First-principles data

Within DFT (LDA), InAlN2 in I-42d is found to have a cell volume V of 198.0 Å³ and a number of formula units Z of 4.

TaNbWMo in P4222, No. 93 was studied in PET-OMat-S (machine-learned potential), where its cell volume V equals 272.1 Å³ and its number of formula units Z equals 4.